Simulation summary

We ran HSE06+D3 on orthorhombic GaInS2Se [#36] and found that its cell volume V is 474.5 Å³ and its number of atoms in the cell is 20.
We ran vdW-DF3-opt2 on trigonal SnGeSi4 [#156] and found that its unit-cell volume (12 atoms) is 275.1 Å³ and its volume per atom is 22.93 Å³.
We ran r²SCAN on orthorhombic NpNaCsS3 [#63] and found that its unit cell volume is 705.4 Å³ and its number of atoms in the cell is 24.
We ran PBE+D3(BJ) on monoclinic TaHfS2Se2 [#6] and found that its unit cell volume (6 atoms) is 126.4 Å³.
When tetragonal Cu2NiTa [#123] is calculated with HISS, the cell volume (4 atoms) is 51.57 Å³.
When monoclinic RuCo4Li4Si [#10] is calculated with GGA-PBEsol, the volume of the conventional unit cell is 114.1 Å³ and the number of formula units Z is 1.
We ran r2SCAN+D4 on rock-salt LaN [Fm-3m] and found that its unit cell volume is 148.1 Å³, its number of formula units Z is 4 and its volume per atom is 18.51 Å³.
We ran GGA-PBEsol on monoclinic Zn3CdTe4 [#6] and found that its unit cell volume is 235.2 Å³ and its number of formula units Z is 1.